First-principles data

r2SCAN+rVV10 gives Na$_{3}$LaNd$_{2}$Te$_{6}$ (C2/m) a nearest neighbours (Nd–Te) of 3.18 Å, a nearest neighbours (Na–Te) of 3.21 Å and a nearest neighbours (La–Te) of 3.22 Å.

DFT (r2SCAN) gives Nb4Co4Si7 (I4/mmm) a nearest neighbours (Co–Si) of 2.29 Å, a nearest neighbours (Si–Si) of 2.36 Å and a nearest neighbours (Nb–Si) of 2.62 Å.

r2SCAN+rVV10 gives a-Si$_{0.69}$P$_{0.16}$B$_{0.15}$O$_{2}$ (remark: a learned potential made the glass; the cells have voids) a harmonic heat capacity (100 K) of 0.273 J/(g K), a harmonic heat capacity (150 K) of 0.420 J/(g K), a harmonic heat capacity (200 K) of 0.547 J/(g K), a harmonic heat capacity (250 K) of 0.654 J/(g K), a harmonic heat capacity (300 K) of 0.746 J/(g K) and a harmonic heat capacity (400 K) of 0.889 J/(g K).

hybrid DFT (HSE06) predicts that KCN5O2 (Cc) (-1.5% biaxial strain in the (001) plane, other dimensions held) (remark: doubtful) has a mean electron effective mass of 5.64 electron masses.